{"compound": "LaAlF6", "space_group": "R-3m", "method": "HSE06, on the structure from r2SCAN, of the electrons alone, at long wavelengths", "HSE06 birefringence": 0.015, "refractive index from the HSE06 hybrid functional": 1.548}